DFT results

diamond cubic Si (#227), Li_i-Ga_Si complex | HSE | total magnetic moment in charge state 0 0 μB
cubic Y2O3, V_Y-Ca_Y complex | HSE (remark: Ca_Y–v_Y(+2) can rearrange into a lower defect; the host may rearrange around Ca_Y–v_Y(+2)) | total magnetic moment in charge state +2 4 μB
rhombohedral LaAlO3 (R-3c), Hf on Al's site next to a vacancy of Al | HSE (remark: the host may rearrange around Hf_Al–v_Al(+2); a level of Hf_Al–v_Al may be missing) | total magnetic moment in charge state +2 2 μB
beta-Ga2O3, Si_Ga-Si_Ga complex | HSE | total magnetic moment in charge state +2 0 μB
monoclinic ZrO2 (#14), Y_Zr-Ge_Zr complex | HSE (remark: the host may rearrange around Ge_Zr–Y_Zr(+1)) | total magnetic moment in charge state +1 2 μB
zinc-blende GaAs (#216), Si_As-N_As complex | HSE | total magnetic moment in charge state -1 0 μB
monoclinic HfO2, Ta_Hf-Ba_Hf complex | HSE | total magnetic moment in charge state -1 0 μB | total magnetic moment in charge state -2 1 μB
rutile SnO2, In_Sn-Al_Sn complex | HSE (remark: the host may rearrange around Al_Sn–In_Sn(+1)) | total magnetic moment in charge state +1 1 μB
wurtzite GaN (#186), S_N-Li_Ga complex | HSE | total magnetic moment in charge state +1 2 μB | total magnetic moment in charge state 0 1 μB | total magnetic moment in charge state -1 0 μB
diamond-cubic Ge (Fd-3m), As on Ge's site next to interstitial O | HSE | total magnetic moment in charge state +1 0 μB
cubic CaF2 (#225), H_i-V_F complex | HSE (remark: the atom fills the vacancy) | total magnetic moment in charge state 0 0 μB
4H-SiC (#186), V_Si-N_C complex | HSE (remark: N_C–v_Si can rearrange into a lower defect) | total magnetic moment in charge state +1 0 μB | total magnetic moment in charge state 0 1 μB | total magnetic moment in charge state -1 2 μB | total magnetic moment in charge state -2 1 μB | total magnetic moment in charge state -3 0 μB
monoclinic InGaZnO4 (#10), V_Ga-Si_Ga complex, alloy with ordered site occupancy | HSE (remark: Si_Ga–v_Ga can rearrange into a lower defect) | total magnetic moment in charge state -2 0 μB
bixbyite In2O3 (#206), V_O-V_O complex | HSE | total magnetic moment in charge state +4 0 μB | total magnetic moment in charge state +2 0 μB
HfZrO4 (Pc), Al on Hf's site next to La on Zr's site, an ordered alloy | HSE (remark: Al_Hf–La_Zr can rearrange into a lower defect) | total magnetic moment in charge state -2 0 μB
wurtzite ZnO, V_Zn-Na_Zn complex | HSE | total magnetic moment in charge state -2 1 μB | total magnetic moment in charge state -3 0 μB